Simulation summary

| compound | space group | functional | result |
|---|---|---|---|
| C12H32Br2NiO4S6 | P-1 | r²SCAN+rVV10 | average Bader volume of Ni 10.2 Å^3; average Bader volume of H 4.8 Å^3; average Bader volume of C 8.9 Å^3; average Bader volume of O 20.0 Å^3; average Bader volume of S 20.7 Å^3; average Bader volume of Br 39.0 Å^3 |
| Sr2VMoO6 | Cmmm | r²SCAN+U | average Bader volume of Sr 15.7 Å^3; average Bader volume of V 6.8 Å^3; average Bader volume of Mo 9.7 Å^3; average Bader volume of O 12.3 Å^3 |
| BaCuRuF7 | Cc | DFT-r2SCAN | average Bader volume of Ba 23.4 Å^3; average Bader volume of Cu 9.2 Å^3; average Bader volume of Ru 11.8 Å^3; average Bader volume of F 12.8 Å^3 |
| NaAg2SbCl8 | P-1 | r²SCAN+rVV10 | average Bader volume of Na 9.6 Å^3; average Bader volume of Ag 20.9 Å^3; average Bader volume of Sb 12.9 Å^3; average Bader volume of Cl 29.2 Å^3 |
| TlIn2SnBr5 | Cmc21 | r²SCAN+rVV10 | average Bader volume of Tl 34.6 Å^3; average Bader volume of In 32.6 Å^3; average Bader volume of Sn 23.6 Å^3; average Bader volume of Br 38.8 Å^3 |
| Cu$_{3}$Zn$_{2}$Zr | P6$_{3}$/mmc | DFT-r2SCAN | average Bader volume of Zr 14.4 Å^3; average Bader volume of Cu 14.4 Å^3; average Bader volume of Zn 13.8 Å^3 |
| Co$_{2}$Ni$_{7}$Y$_{3}$ | R-3m | DFT-r2SCAN | average Bader volume of Y 14.4 Å^3; average Bader volume of Co 13.0 Å^3; average Bader volume of Ni 14.6 Å^3 |
| Ca$_{2}$Rh$_{2}$Zn | C2/c | DFT-r2SCAN | average Bader volume of Ca 14.2 Å^3; average Bader volume of Rh 27.1 Å^3; average Bader volume of Zn 19.1 Å^3 |
| Cs$_{2}$N$_{4}$NiO$_{12}$ | P-1 | r²SCAN+U | average Bader volume of Cs 36.5 Å^3; average Bader volume of Ni 9.5 Å^3; average Bader volume of N 5.9 Å^3; average Bader volume of O 16.0 Å^3 |
| Ca$_{3}$Mg$_{2}$Pd$_{4}$ | C2/m | DFT-r2SCAN | average Bader volume of Ca 15.2 Å^3; average Bader volume of Mg 8.8 Å^3; average Bader volume of Pd 34.1 Å^3 |
| LaIrPdSi2 | I-4m2 | DFT-r2SCAN | average Bader volume of La 20.1 Å^3; average Bader volume of Ir 22.2 Å^3; average Bader volume of Pd 18.0 Å^3; average Bader volume of Si 14.6 Å^3 |
| anhydrous sodium sulfate | Cmcm | DFT-r2SCAN | average Bader volume of Na 8.4 Å^3; average Bader volume of S 3.5 Å^3; average Bader volume of O 16.5 Å^3 |